Q: What does DFT-PBEsol give for cubic Sc3SnB (space group Pm-3m)?
A: The bulk modulus B is 89 GPa.

Q: What does r2SCAN+rVV10 give for Fm-3m Pt(111) on I41md NbP(001)?
A: The shortest nearest-neighbour distance across the interface is 2.58 Å.